Compound & Space group & Functional & Computed band-gap energy [eV] \\
\hline
Rb6O2BrCl & Cmmm & HSE & 1.84 \\